First-principles data

Mg2ZnO3 (space group Cc) (+2.4% isotropic strain within the (001) plane) was studied in DFT (r2SCAN), where its longest Zn–neighbour distance in the first coordination sphere equals 2.009 angstrom and its ε_zz (z normal to the (001) plane) equals -1.579 %.